First-principles data

PBEsol run on cerium nickel silicide CeNi2Si2 (I4/mmm) finished: log10 of the Kondo temperature in K = 3.6, share of the time for which Ce's 4f shell is empty, in the Kondo model = 43 %, mean strength of the 4f shell's mixing over the 3 eV below the Fermi level = 148 meV
PBE run on K2SrCd3 (P63/mmc) finished: density = 3.65 g/cm³, energy above competing phases = 113 meV/atom, cohesive energy = 1.02 eV/atom, states at Fermi level = 0.61 per eV per atom